{"compound": "indium(III) arsenate", "space_group": "Cmcm", "method": "r²SCAN", "elastic stiffness C11 [GPa]": 233, "elastic stiffness C12 [GPa]": 63.9, "elastic stiffness C13 [GPa]": 69.9, "elastic stiffness C22 [GPa]": 85.7, "elastic stiffness C23 [GPa]": 50.3, "elastic stiffness C33 [GPa]": 141}
{"compound": "LuNi5", "space_group": "P6/mmm", "method": "r²SCAN", "net magnetic moment μ [μB per atom]": 0.31}
{"compound": "GaAl3N4", "space_group": "Pm", "system": "oxygen dopant on a nitrogen site (O_{N}), at (0.88, 0, 0.34), Wyckoff 1a", "method": "r²SCAN with HSE06 band edges", "no. of unpaired electrons for defect charge +1": 0.00, "no. of unpaired electrons for defect charge 0": 1, "no. of unpaired electrons for defect charge -1": 0.00}
{"compound": "MgBi2", "space_group": "Cmcm", "method": "r²SCAN+rVV10", "interband part of Im ε(ω) at a photon energy of 3 eV": 14, "interband part of Im ε(ω) at a photon energy of 5 eV": 5.2}
{"compound": "Ag2PO3F", "space_group": "C2/c", "system": "F on O's site, site 8f at 0.15 0.15 0.11, in the growth that favours it most", "method": "r²SCAN with HSE06 band edges", "remark": "further charges may be stable", "ΔE_f(q = +1) with the Fermi energy at the VBM [eV]": -0.45}
{"compound": "EuNiGeSi", "space_group": "Cmcm", "method": "r²SCAN", "distance between the nearest nickel and silicon atoms [Å]": 2.31, "distance between the nearest nickel and germanium atoms [Å]": 2.36, "distance between the nearest europium and germanium atoms [Å]": 3.11}
{"compound": "Ba2MnTaO6", "space_group": "I4/mmm", "method": "r²SCAN+U shifted to the HSE06 gap", "static index of refraction (electronic only)": 2.12, "ε_∞": 4.50, "optical constant n at 589 nm": 2.19, "long-wavelength birefringence": 0.132, "birefringence value (Δn) at λ = 589 nm": 0.169, "E_onset (direct absorption, α = 1/μm) [eV]": 3.00}
{"compound": "NbRhSb", "space_group": "F-43m", "system": "(111) face", "method": "r²SCAN", "specific surface energy [J/m²]": 1.10}
{"compound": "Zr5Ge4", "space_group": "P41212", "system": "at 600 K", "method": "r²SCAN", "force from third-order IFCs as % of that from second-order IFCs at classical thermal displacements": 19, "percent of heat-carrying phonon scattering due to four-phonon processes": 7, "coherence contribution to lattice thermal conductivity in percent": 16}
{"compound": "Zr3Co8Zn", "space_group": "R3m", "system": "double counting: fixed, kelvin: 600", "method": "r²SCAN+DMFT at 600 K with a fixed double counting", "percentage of magnetic-ion-derived states at the poorer edge of the DMFT gap E_g, reported as 0 if E_g is zero or set by a wide band [%]": 0.00}
{"compound": "rock-salt PbTe", "space_group": "Fm-3m", "method": "r²SCAN + spin-orbit coupling", "remark": "The undoped crystal's own electrons and holes change the coefficient by 10 μV/K or more up to 10¹⁸ per cm³ at 300 K, up to 10¹⁹ at 600 K and up to 10²⁰ at 900 K, and the second set's often at heavier doping and lower temperature too. Those values hang on the gap, and on giving electrons and holes the same relaxation time. r2SCAN usually makes a gap too narrow. HSE06 gives these bands a gap of 0.20 eV", "undoped Seebeck coefficient at 300 K in the density-of-states scattering model [μV K⁻¹]": -85, "undoped Seebeck coefficient at 600 K in the density-of-states scattering model [μV K⁻¹]": -88, "undoped Seebeck coefficient at 900 K in the density-of-states scattering model [μV K⁻¹]": -72}
{"compound": "NbNiB3", "space_group": "Cmcm", "system": "(010) surface, no spin", "method": "GGA-PBEsol", "specific surface energy [J/m²]": 1.91}
{"compound": "CaPdH6", "space_group": "R-3m", "method": "HSE", "calculated energy gap [eV]": 2.22}
{"compound": "CaAgScS3", "space_group": "P21/m", "system": "missing calcium atom (v_{Ca}), at the allowed chemical potentials that minimize its formation energy", "method": "r²SCAN with HSE06 band edges", "remark": "further charges may be stable", "ΔE_f(q = +2) with the Fermi energy at the VBM [eV]": 0.95, "ΔE_f(q = +1) with the Fermi energy at the VBM [eV]": 1.50, "ΔE_f(q = 0) with the Fermi energy at the VBM [eV]": 1.11, "ΔE_f(q = -2) with the Fermi energy at the VBM [eV]": 1.44}
{"compound": "ScFeOs", "space_group": "Imma", "method": "r²SCAN", "PDOS(E_F) of scandium 3d orbitals per eV per atom of Sc": 0.33, "PDOS(E_F) of iron 3d orbitals per eV per atom of Fe": 0.47, "PDOS(E_F) of osmium 5d orbitals per eV per atom of Os": 0.35}
{"compound": "Y6Ge3Se2S", "space_group": "C2/m", "system": "+1.5% biaxial strain in the (001) plane, other dimensions held", "method": "HSE", "DOS near E_F (about ±0.4 eV) [states/eV per atom]": 0.143, "energy relative to the unstrained structure [meV/atom]": 5.573, "average in-plane stress (tensile positive) [GPa]": 2.392}
{"compound": "ScMnInBi3", "space_group": "P2", "method": "r²SCAN+rVV10", "maximum local magnetic moment [Bohr magnetons]": 4.19, "saturation magnetisation μ_0M_s [T]": 0.29, "magnitude of the spin polarization at the Fermi level [%]": 15, "energy of the lowest non-ferromagnetic order relative to the ferromagnetic state [meV per magnetic atom]": 12}
{"compound": "Sc2HfTaC4", "space_group": "P2/m", "method": "r²SCAN", "plasma frequency [eV]": 4.89, "rms electron group velocity at E_F [×10⁵ m/s]": 6.06, "product of resistivity and mean free path [×10⁻¹⁶ Ω m²]": 12.9, "ħω_p,min [eV]": 4.78, "max. plasma freq. [eV]": 4.95, "resistivity–mean free path product along the best axis [×10⁻¹⁶ Ω m²]": 12.6}
{"compound": "C10H8CdN2O2S2", "space_group": "P21/c", "method": "r²SCAN+rVV10", "pressure derivative of the band gap [meV/GPa]": -148, "calculated volumetric deformation potential of the energy gap [eV]": 2.46, "calculated hydrostatic deformation potential of the lowest direct gap (dE/d ln V) [eV]": 1.03, "hydrostatic bulk modulus [GPa]": 16.7}
{"compound": "NbSe2Cl2", "space_group": "P-1", "system": "p-type transport", "method": "HSE06 + spin-orbit coupling", "peak thermoelectric power factor per relaxation time at 300 K [×10¹⁰ W/(m K² s)]": 9.9, "peak thermoelectric power factor per relaxation time at 600 K [×10¹⁰ W/(m K² s)]": 16, "peak thermoelectric power factor per relaxation time at 900 K [×10¹⁰ W/(m K² s)]": 16}
{"compound": "NiInTiS3", "space_group": "P21/m", "method": "r²SCAN", "Pugh's ratio B/G": 1.52, "longitudinal sound velocity v_L [km s⁻¹]": 3.88, "v_t [km s⁻¹]": 2.30, "average sound velocity [km s⁻¹]": 2.54, "T_D [K]": 281, "theoretical minimum κ_L [W/mK]": 0.65}
{"compound": "Cu3SbS4", "space_group": "Pmn21", "system": "CB electrons", "method": "r²SCAN + spin-orbit coupling", "remark": "The undoped crystal's own electrons and holes change the coefficient by 10 μV/K or more up to 10¹⁹ per cm³ at 300 K, up to 10²⁰ at 600 K and up to 10²¹ at 900 K, and the second set's often at heavier doping and lower temperature too. Those values hang on the gap, and on giving electrons and holes the same relaxation time. r2SCAN usually makes a gap too narrow. HSE06 gives these bands a gap of 0.49 eV", "peak thermoelectric power factor per relaxation time at 300 K [×10¹⁰ W/(m K² s)]": 11, "peak thermoelectric power factor per relaxation time at 600 K [×10¹⁰ W/(m K² s)]": 22, "peak thermoelectric power factor per relaxation time at 900 K [×10¹⁰ W/(m K² s)]": 22}
{"compound": "BaEuAg2Te2F2", "space_group": "P4mm", "method": "r²SCAN", "conduction-band effective mass [mₑ]": 0.28}
{"compound": "NaLi2UCl6", "space_group": "R3", "method": "HSE", "calculated smallest direct gap [eV]": 3.47}
{"compound": "Li7Sn2", "space_group": "Cmmm", "method": "r²SCAN + spin-orbit coupling", "remark": "The undoped crystal's own electrons and holes change the coefficient by 10 μV/K or more up to 10²⁰ per cm³ at 300 K, up to 10²¹ at 600 K and up to 10²¹ at 900 K, and the second set's often at heavier doping and lower temperature too. Those values, of which some even have their sign reversed, hang on the overlap, and on giving electrons and holes the same relaxation time. r2SCAN can close a real gap. HSE06 gives these bands no gap", "thermoelectric power of the undoped crystal at 300 K [μV K⁻¹]": -7, "thermoelectric power of the undoped crystal at 600 K [μV K⁻¹]": -10, "thermoelectric power of the undoped crystal at 900 K [μV K⁻¹]": -9}
{"compound": "Ta3MoS8", "space_group": "Pma2", "method": "r²SCAN+rVV10", "heat of formation [eV atom⁻¹]": -1.11}
{"compound": "K4Na2Si6O15", "space_group": "C2/c", "method": "r²SCAN", "net magnetic moment μ [μB per atom]": 0.00}
{"compound": "a-Si0.61B0.39O0.571N0.822", "method": "r²SCAN with HSE06's shift", "remark": "a learned potential made the glass", "calculated band gap energy by the Tauc method [eV]": 4.746, "index of refraction (n) for 633 nm light": 1.749}
{"compound": "Fm-3m K2Se(110) on P-43m Cu3NbS4(110)", "method": "r²SCAN+rVV10", "minimum interfacial distance [Å]": 2.29}
{"compound": "Y2CoNi3", "space_group": "R-3m", "method": "r²SCAN", "ρ_calc [g/cm^3]": 7.51}
{"compound": "GaAs1−xSbx (x = 0.625)/Al0.5Ga0.5As0.875Sb0.125, strained to InAs0.1875P0.8125 (001)", "method": "HSE06 + spin-orbit coupling", "barrier height for electrons going from GaAs0.375Sb0.625 to Al0.5Ga0.5As0.875Sb0.125 [eV]": 0.157, "barrier height for holes going from GaAs0.375Sb0.625 to Al0.5Ga0.5As0.875Sb0.125 [eV]": 0.445, "calculated energy gap of GaAs0.375Sb0.625 [eV]": 0.625, "calculated energy gap of Al0.5Ga0.5As0.875Sb0.125 [eV]": 1.23}
{"compound": "Sr2HfSbO6", "space_group": "P21/c", "method": "MS1", "reflectance at 589 nm [%]": 9.536, "optical constant n at 589 nm": 1.893, "optical extinction coefficient at a wavelength of 589 nm": 0.024, "optical constant n at 193 nm": 2.809, "optical extinction coefficient at a wavelength of 193 nm": 0.878}